First-principles data

[r2SCAN with the coupling to phonons] CaIn in I4/mmm: γ (r2SCAN, with SOC correction if any) = 2.49 mJ/(mol K²)
[AM05] Sr2LuInTe4 in Imma, C2/m order with 62% unlike pairs (remark: doubtful: it includes the strain energy of another functional's geometry): relative energy taking the P2/m atomic ordering with 46% unlike-species pairs as zero = -6.863 meV/atom
[r2SCAN] Y3Al in Pmmn: average volume of yttrium atoms by Bader partitioning = 23.6 Å3, average volume of aluminum atoms by Bader partitioning = 39.4 Å3
[r2SCAN] Ni2W(CN)8 in I4/mcm: average frequency weighted by the Ni partial VDOS = 287 cm-1, average frequency weighted by the W partial VDOS = 209 cm-1, average frequency weighted by the C partial VDOS = 716 cm-1, average frequency weighted by the N partial VDOS = 632 cm-1
[r2SCAN with HSE06 band edges] Cu3PS4 in Pmn21, interstitial Li, in the growth that favours it most (remark: further charges may be stable): defect formation energy of the +1 charge state for E_F at the valence band edge = 0.26 eV
[PBEsol+SOC] Pd3Te2 in Cmcm: unscreened plasma energy ħω_pl = 4.5 eV, ⟨v_F²⟩^(1/2) = 0.51 ×10⁶ m/s, ħω_ln = 9.1 meV, λ-weighted rms phonon frequency √⟨ω²⟩ = 11 meV, λ⟨ω²⟩ = 87 meV², energy below which phonons contribute 50% of the EPC constant λ = 9.2 meV
[r2SCAN+rVV10] Bi2S3 in Pnma, (101) face: E_surf = 0.36 J m⁻²
[r2SCAN] In4PSb3 in R3m, -4.5% biaxial strain in the (0001) plane (remark: without LO-TO splitting): highest-frequency Γ mode without LO–TO splitting = 309 cm-1
[r2SCAN] Y3RuGe2 in Pnma: formation energy from the elements = -0.81 eV atom⁻¹
[r2SCAN] HfCrCo in Amm2: DOS at the Fermi level = 0.88 per eV per atom
[r2SCAN+rVV10] amorphous Si29.6Y5.1Al1.8O51.4N12.1 (remark: a learned potential made the glass; this method failed its lab check; its conductivities tend to be low): κ_AF at 600 K = 1.07 W m-1 K-1
[r2SCAN+rVV10] K2PuO2Cl4 in C2/m: electron mass parallel to the b-axis = 4.7 m_0